Task: estimate the MS2 result for TaZr2TiN4 (space group Pmm2).
Answer: conventional cell volume (Z = 1) 87.67 Å³

Q: What does MACE-MPA-0 (machine-learned potential) give for WMoTi6Si8 (space group Cmmm, No. 65)?
A: The conventional cell volume is 465.0 Å³ and the number of formula units Z is 2.

Q: What does GGA-PBEsol give for Al4HgNi (space group R-3m, No. 166)?
A: The conventional cell volume (hexagonal axes, Z = 3) is 312.9 Å³.

Task: estimate the GGA-PBEsol result for Cr3P (space group I-4, No. 82).
Answer: conventional cell volume 359.0 Å³ and number of atoms in the cell 32